Formula; Symmetry; System; Theory; Result
K2NaFeO3; Cmme; (101) surface, ending in KFe over 2 O, from the bulk band edges; r2SCAN+U; conduction band minimum below the vacuum level 0.49 eV
cubic Laves phase Mo2Hf(1 0 0) surface; -; top layer a half layer of Mo, then Hf; r²SCAN; γ_surf 2.94 J m-2
SnZn3; P-1; -; r²SCAN; "mean Bader atomic volume of zinc 16.6 Å^3; mean Bader atomic volume of tin 27.4 Å^3"
Cu4Ag3Pt; Pmm2; (010) plane strained biaxially by +1.5%, remaining dimensions unchanged; r²SCAN; "density of states within about 0.2 eV of the Fermi energy 0.235 states/eV per atom; strain energy 5.360 meV atom⁻¹; mean biaxial stress (tension positive) 4.114 GPa"